| Crystal | Space group | Functional | Bader partial charge averaged over C sites [e] | Bader partial charge averaged over H sites [e] | Bader partial charge averaged over N sites [e] |
|---|---|---|---|---|---|
| C₁₄H₁₉N | P1̄, triclinic | r²SCAN+rVV10 | 0.04 | 0.03 | -1.08 |